We ran r2SCAN with spin–orbit coupling on holes in TeSe3O [P1] (remark: The undoped crystal's own electrons and holes change the coefficient by 10 μV/K or more up to 10¹⁸ per cm³ at 900 K, and the second set's often at heavier doping and lower temperature too. Those values hang on the gap, and on giving electrons and holes the same relaxation time. r2SCAN usually makes a gap too narrow. HSE06 gives these bands a gap of 1.97 eV) and found that its maximum power factor divided by relaxation time at 300 K is 9.9 ×10¹⁰ W/(m K² s), its maximum power factor divided by relaxation time at 600 K is 15 ×10¹⁰ W/(m K² s) and its maximum power factor divided by relaxation time at 900 K is 15 ×10¹⁰ W/(m K² s).

When electrons in RbSrCO3F [P-6m2] is calculated with HSE06 with spin–orbit coupling, the maximum power factor divided by relaxation time at 300 K is 3.2 ×10¹⁰ W/(m K² s), the maximum power factor divided by relaxation time at 600 K is 8.8 ×10¹⁰ W/(m K² s) and the maximum power factor divided by relaxation time at 900 K is 16 ×10¹⁰ W/(m K² s).

When holes in TiMg6O8 [Fm-3m] is calculated with HSE06 with spin–orbit coupling, the maximum power factor divided by relaxation time at 300 K is 32 ×10¹⁰ W/(m K² s), the maximum power factor divided by relaxation time at 600 K is 52 ×10¹⁰ W/(m K² s) and the maximum power factor divided by relaxation time at 900 K is 58 ×10¹⁰ W/(m K² s).

We ran r2SCAN with spin–orbit coupling on electrons in As2TeSe2 [C2/m] (remark: The undoped crystal's own electrons and holes change the coefficient by 10 μV/K or more up to 10¹⁹ per cm³ at 900 K, and the second set's often at heavier doping and lower temperature too. Those values hang on the gap, and on giving electrons and holes the same relaxation time. r2SCAN usually makes a gap too narrow. HSE06 gives these bands a gap of 0.91 eV) and found that its largest ratio of power factor to scattering time at 300 K with a thermopower of at least 100 μV/K in magnitude is 6.4 ×10¹⁰ W/(m K² s) and its largest ratio of power factor to scattering time at 600 K with a thermopower of at least 100 μV/K in magnitude is 16 ×10¹⁰ W/(m K² s).

When electrons in C12H2AgBr2N4 [P-1] is calculated with HSE06 with spin–orbit coupling, the maximum power factor divided by relaxation time at 300 K is 6.3 ×10¹⁰ W/(m K² s), the maximum power factor divided by relaxation time at 600 K is 6.2 ×10¹⁰ W/(m K² s) and the maximum power factor divided by relaxation time at 900 K is 4.7 ×10¹⁰ W/(m K² s).

When electrons in BiSe2 [C2/m] is calculated with HSE06 with spin–orbit coupling, the maximum power factor divided by relaxation time at 300 K is 9.1 ×10¹⁰ W/(m K² s), the maximum power factor divided by relaxation time at 600 K is 22 ×10¹⁰ W/(m K² s) and the maximum power factor divided by relaxation time at 900 K is 32 ×10¹⁰ W/(m K² s).

We ran HSE06 with spin–orbit coupling on electrons in Ta2LaSrO3N3 [P1] and found that its maximum power factor divided by relaxation time at 300 K is 5.8 ×10¹⁰ W/(m K² s), its maximum power factor divided by relaxation time at 600 K is 20 ×10¹⁰ W/(m K² s) and its maximum power factor divided by relaxation time at 900 K is 40 ×10¹⁰ W/(m K² s).

When electrons in Sn2MgO3 [Pnma] is calculated with r2SCAN with spin–orbit coupling, the maximum power factor divided by relaxation time at 300 K is 9.1 ×10¹⁰ W/(m K² s), the maximum power factor divided by relaxation time at 600 K is 27 ×10¹⁰ W/(m K² s) and the maximum power factor divided by relaxation time at 900 K is 45 ×10¹⁰ W/(m K² s).

When holes in spinel ZnGa2O4 [Fd-3m] is calculated with HSE06 with spin–orbit coupling, the maximum power factor divided by relaxation time at 300 K is 55 ×10¹⁰ W/(m K² s), the maximum power factor divided by relaxation time at 600 K is 70 ×10¹⁰ W/(m K² s) and the maximum power factor divided by relaxation time at 900 K is 79 ×10¹⁰ W/(m K² s).

When electrons in Zr2O(PO4)2 [Cmce] is calculated with r2SCAN with spin–orbit coupling, the maximum power factor divided by relaxation time at 300 K is 19 ×10¹⁰ W/(m K² s), the maximum power factor divided by relaxation time at 600 K is 26 ×10¹⁰ W/(m K² s) and the maximum power factor divided by relaxation time at 900 K is 25 ×10¹⁰ W/(m K² s).

When electrons in Pd3NaSi2 [Imm2] is calculated with r2SCAN with spin–orbit coupling (remark: The undoped crystal's own electrons and holes change the coefficient by 10 μV/K or more up to 10²¹ per cm³ at 300 K, up to 10²¹ at 600 K and up to 10²¹ at 900 K, and the second set's often at heavier doping and lower temperature too. Those values hang on the overlap, and on giving electrons and holes the same relaxation time. HSE06 gives these bands no gap), the maximum power factor divided by relaxation time at 300 K is 1.5 ×10¹⁰ W/(m K² s), the maximum power factor divided by relaxation time at 600 K is 4.0 ×10¹⁰ W/(m K² s) and the maximum power factor divided by relaxation time at 900 K is 6.6 ×10¹⁰ W/(m K² s).

We ran HSE06 with spin–orbit coupling on electrons in Sn(SeO3)2 [P21/c] and found that its maximum power factor divided by relaxation time at 300 K is 9.5 ×10¹⁰ W/(m K² s), its maximum power factor divided by relaxation time at 600 K is 23 ×10¹⁰ W/(m K² s) and its maximum power factor divided by relaxation time at 900 K is 34 ×10¹⁰ W/(m K² s).

We ran HSE06 with spin–orbit coupling on holes in copper(I) tetracyanoborate (CuBC4N4) [P-43m] (remark: The holes are so heavy that they may hop rather than move in bands, which the calculation assumes) and found that its maximum power factor divided by relaxation time at 300 K is 11 ×10¹⁰ W/(m K² s), its maximum power factor divided by relaxation time at 600 K is 11 ×10¹⁰ W/(m K² s) and its maximum power factor divided by relaxation time at 900 K is 10 ×10¹⁰ W/(m K² s).

We ran r2SCAN with spin–orbit coupling on electrons in MgCaSrP2 [Cmc21] and found that its largest ratio of power factor to scattering time at 300 K with a thermopower of at least 100 μV/K in magnitude is 3.7 ×10¹⁰ W/(m K² s), its largest ratio of power factor to scattering time at 600 K with a thermopower of at least 100 μV/K in magnitude is 10 ×10¹⁰ W/(m K² s) and its largest ratio of power factor to scattering time at 900 K with a thermopower of at least 100 μV/K in magnitude is 23 ×10¹⁰ W/(m K² s).

When electrons in Pt2BaS3 [P41212] is calculated with r2SCAN with spin–orbit coupling (remark: The undoped crystal's own electrons and holes change the coefficient by 10 μV/K or more up to 10¹⁸ per cm³ at 900 K, and the second set's often at heavier doping and lower temperature too. Those values hang on the gap, and on giving electrons and holes the same relaxation time. r2SCAN usually makes a gap too narrow), the maximum power factor divided by relaxation time at 300 K is 21 ×10¹⁰ W/(m K² s), the maximum power factor divided by relaxation time at 600 K is 37 ×10¹⁰ W/(m K² s) and the maximum power factor divided by relaxation time at 900 K is 44 ×10¹⁰ W/(m K² s).

When electrons in Cu2ZnSiTe2S2 [C2] is calculated with r2SCAN with spin–orbit coupling, the largest ratio of power factor to scattering time at 300 K with a thermopower of at least 100 μV/K in magnitude is 5.6 ×10¹⁰ W/(m K² s), the largest ratio of power factor to scattering time at 600 K with a thermopower of at least 100 μV/K in magnitude is 18 ×10¹⁰ W/(m K² s) and the largest ratio of power factor to scattering time at 900 K with a thermopower of at least 100 μV/K in magnitude is 42 ×10¹⁰ W/(m K² s).

We ran r2SCAN with spin–orbit coupling on holes in Ge2Se3S [Cm] and found that its maximum power factor divided by relaxation time at 300 K is 14 ×10¹⁰ W/(m K² s), its maximum power factor divided by relaxation time at 600 K is 29 ×10¹⁰ W/(m K² s) and its maximum power factor divided by relaxation time at 900 K is 34 ×10¹⁰ W/(m K² s).

When holes in PtSr8Si2O14 [C2] is calculated with r2SCAN with spin–orbit coupling (remark: The holes are so heavy that they may hop rather than move in bands, which the calculation assumes), the maximum power factor divided by relaxation time at 300 K is 4.0 ×10¹⁰ W/(m K² s), the maximum power factor divided by relaxation time at 600 K is 3.0 ×10¹⁰ W/(m K² s) and the maximum power factor divided by relaxation time at 900 K is 2.2 ×10¹⁰ W/(m K² s).

We ran HSE06 with spin–orbit coupling on holes in WP2 [Cmc21] and found that its maximum power factor divided by relaxation time at 300 K is 0.078 ×10¹⁰ W/(m K² s), its maximum power factor divided by relaxation time at 600 K is 0.38 ×10¹⁰ W/(m K² s) and its maximum power factor divided by relaxation time at 900 K is 1.1 ×10¹⁰ W/(m K² s).

When holes in Ag2SrGe2 [I4/mmm] is calculated with r2SCAN with spin–orbit coupling (remark: The undoped crystal's own electrons and holes change the coefficient by 10 μV/K or more up to 10²⁰ per cm³ at 300 K, up to 10²¹ at 600 K and up to 10²¹ at 900 K, and the second set's often at heavier doping and lower temperature too. Those values hang on the overlap, and on giving electrons and holes the same relaxation time. r2SCAN can close a real gap), the maximum power factor divided by relaxation time at 300 K is 0.23 ×10¹⁰ W/(m K² s), the maximum power factor divided by relaxation time at 600 K is 0.79 ×10¹⁰ W/(m K² s) and the maximum power factor divided by relaxation time at 900 K is 1.5 ×10¹⁰ W/(m K² s).

We ran HSE06 with spin–orbit coupling on holes in Rb2P2S6 [Immm] and found that its maximum power factor divided by relaxation time at 300 K is 15 ×10¹⁰ W/(m K² s), its maximum power factor divided by relaxation time at 600 K is 26 ×10¹⁰ W/(m K² s) and its maximum power factor divided by relaxation time at 900 K is 35 ×10¹⁰ W/(m K² s).

When holes in CdAg2SiTe3S [Cm] is calculated with HSE06 with spin–orbit coupling, the largest ratio of power factor to scattering time at 300 K with a thermopower of at least 100 μV/K in magnitude is 8.5 ×10¹⁰ W/(m K² s).

When holes in InCu4Sc [F-43m] is calculated with HSE06 with spin–orbit coupling, the maximum power factor divided by relaxation time at 300 K is 25 ×10¹⁰ W/(m K² s), the maximum power factor divided by relaxation time at 600 K is 84 ×10¹⁰ W/(m K² s) and the maximum power factor divided by relaxation time at 900 K is 130 ×10¹⁰ W/(m K² s).

When holes in In8Ba8O19 [Cm] is calculated with r2SCAN with spin–orbit coupling (remark: The holes are so heavy that they may hop rather than move in bands, which the calculation assumes), the maximum power factor divided by relaxation time at 300 K is 3.5 ×10¹⁰ W/(m K² s), the maximum power factor divided by relaxation time at 600 K is 5.5 ×10¹⁰ W/(m K² s) and the maximum power factor divided by relaxation time at 900 K is 10 ×10¹⁰ W/(m K² s).